DFT results

Calculations on Ca2Os2SiGeC (space group Cm) with r²SCAN yield a volume of the conventional unit cell of 248.9 Å³ and a number of atoms in the cell of 14.
Calculations on B₆C (space group R-3m) with SCAN+rVV10 yield a volume of the conventional unit cell (hexagonal axes, Z = 6) of 322.6 Å³.
Calculations on Cs2LiCrF6 (space group Fm-3m) with r2SCAN+U yield a volume of the conventional unit cell (40 atoms) of 622.0 Å³ and a volume per atom of 15.55 Å³.
With r²SCAN, we obtain for ZnHf₄N₂ (space group Cmcm) a volume of the conventional unit cell of 416.4 Å³, a number of formula units Z of 4 and a volume per atom of 14.87 Å³.
Calculations on BaYCu2Si2 (space group P-3m1) with LDA yield a volume of the conventional unit cell (6 atoms) of 121.7 Å³.
With r²SCAN, we obtain for Hf2Rh6C (space group Fm-3m) a volume of the conventional unit cell of 506.5 Å³ and a number of atoms in the cell of 36.
With r2SCAN+rVV10, we obtain for CuPdHf₄ (space group P4/mmm) a volume of the conventional unit cell (6 atoms) of 111.9 Å³.
Calculations on AlGa₃In₂P₂As₄ (space group P1) with SCAN+rVV10 yield a volume of the conventional unit cell of 280.6 Å³, a number of formula units Z of 1 and a volume per atom of 23.39 Å³.
With r²SCAN, we obtain for NiSi (space group Pmmn) a volume of the conventional unit cell of 45.28 Å³, a number of atoms in the cell of 4 and a volume per atom of 11.32 Å³.
With optB86b-vdW, we obtain for AgAuI4 (space group P21/c) a volume of the conventional unit cell (12 atoms) of 397.4 Å³.
Calculations on Nb3MoRu2 (space group P4/mmm) with SCAN yield a volume of the conventional unit cell of 96.37 Å³, a number of atoms in the cell of 6 and a volume per atom of 16.06 Å³.
With PET-OMat-S (machine-learned potential), we obtain for Rh10SnGe5 (space group Pm) a volume of the conventional unit cell (16 atoms) of 237.1 Å³.
Calculations on TiSi₂ (space group Fm-3m) with PBE yield a volume of the conventional unit cell of 210.3 Å³, a number of atoms in the cell of 12 and a volume per atom of 17.52 Å³.
Calculations on Mo₂VTiO₆ (space group R3) with PBEsol (remark: doubtful) yield a volume of the conventional unit cell (hexagonal axes) of 305.8 Å³, a number of atoms in the cell of 30 and a volume per atom of 10.19 Å³.
Calculations on Ir₅VNb₄ (space group P4/mmm) with r²SCAN yield a volume of the conventional unit cell (10 atoms) of 153.9 Å³.
Calculations on cubic antiperovskite Sr₃GeO (space group Pm-3m) with r2SCAN+rVV10 yield a volume of the conventional unit cell (Z = 1) of 126.6 Å³.